Calculated properties

Within SG4, AlGaSe₂ (space group Cm, no. 8) is found to have a calculated minimum direct band gap of 1.572 eV.